First-principles data

[r2SCAN] LiAgTc2O8 [P-3m1]: E_above_hull = 31 meV per atom, crystal binding energy relative to isolated atoms = 4.79 eV per atom, theoretical density = 4.13 g/cm3
[PBEsol] Cu9AuPd2 [P4/mmm], substitutional platinum on the copper site (site 2 of 4), 1-in-36 replacement: density of electronic states g(E) within roughly 0.4 eV on either side of the Fermi level = 0.338 states/eV per atom
[r2SCAN] Sc8FeGa3 [P63mc]: iron electric field gradient (V_zz) = 3.66 ×10²¹ V/m², (V_xx − V_yy)/V_zz at the Fe site = 0.00, gallium electric field gradient (V_zz) = 3.67 ×10²¹ V/m², (V_xx − V_yy)/V_zz at the Ga site = 0.26, Ga quadrupolar coupling constant C_Q (absolute value) = 15.2 MHz, highest nuclear quadrupole resonance frequency of gallium = 7.67 MHz
[r2SCAN] Sn3Rh4Y [R-3m]: calculated band gap including spin-orbit coupling = 0.00 eV